Simulation summary

According to DFT (PBEsol), MoIr (P4/mmm, #123) has a minimum optical phonon frequency ω_min at the Γ point (imaginary modes negative) of 143.5 cm^-1.
According to DFT (PBEsol), Ru5Pb3 (Cmmm) has a minimum optical phonon frequency ω_min at the Γ point (imaginary modes negative) of 37.98 cm^-1.
At the r2SCAN meta-GGA level, chalcopyrite BeGeN2 shows a minimum optical phonon frequency ω_min at the Γ point (imaginary modes negative) of 267.4 cm^-1, an average lattice thermal conductivity at 300 K of 75.43 W/m·K, a phonon thermal conductivity κph in the plane normal to c at 300 K of 70.98 W/m·K, a lattice contribution to the c-axis thermal conductivity at 300 K of 84.33 W/m·K and an orientation-averaged phonon thermal conductivity at 300 K for isotopically pure material of 91.17 W/m·K.
At the HSE06 hybrid DFT level, zinc sulphide (R3m, #160) (biaxial ε∥ = +1.5%, (0001) plane) shows a minimum optical phonon frequency ω_min at the Γ point (imaginary modes negative) of 58.32 cm^-1.
At the MACE-MPA-0 (machine-learned potential) level, Ca2Au2PSb (P3m1, #156) (4 GPa) shows a minimum optical phonon frequency ω_min at the Γ point (imaginary modes negative) of 43.13 cm^-1.
At the DFT (PBEsol) level, HfVAg (P4/nmm, #129) shows a minimum optical phonon frequency ω_min at the Γ point (imaginary modes negative) of 60.23 cm^-1.
According to DFT (PBEsol), NiRhF6 (R-3) (-1.2% biaxial strain in the (0001) plane) has a minimum optical phonon frequency ω_min at the Γ point (imaginary modes negative) of 144.6 cm^-1.
At the MACE-MPA-0 (machine-learned potential) level, ordered Ta0.5Nb0.5Mo (Pmmm, #47) (biaxial ε∥ = -1%, (010) plane) shows a minimum optical phonon frequency ω_min at the Γ point (imaginary modes negative) of 147.4 cm^-1.
At the DFT (PBEsol) level, Ba2SrGa2O6 (C2/m, #12) shows a minimum optical phonon frequency ω_min at the Γ point (imaginary modes negative) of -51.54 cm^-1.
At the DFT (PBEsol) level, SrWF6 (R-3m, #166) shows a minimum optical phonon frequency ω_min at the Γ point (imaginary modes negative) of -50.69 cm^-1.
At the DFT (PBEsol) level, MnTaMoIr (F-43m, #216) shows a minimum optical phonon frequency ω_min at the Γ point (imaginary modes negative) of 154.4 cm^-1.
According to r2SCAN meta-GGA, SrLa2S2F4 (I4/mmm, #139) (biaxial ε∥ = +1%, (001) plane) has a minimum optical phonon frequency ω_min at the Γ point (imaginary modes negative) of 71.97 cm^-1.